Computed values

SnIn2CdAs4 in I-42m, tetragonal | DFT (PBEsol) | cell volume V (16 atoms) 450.2 Å³
NiTaSi in Pnma, orthorhombic | DFT (PBEsol) | cell volume V (Z = 4) 157.7 Å³
TiAu2 in I4/mmm | r2SCAN meta-GGA | unit cell volume 101.2 Å³ | number of atoms in the cell 6
SnZnBaAs in I4/mmm, tetragonal | r2SCAN+rVV10 | unit-cell volume (16 atoms) 434.6 Å³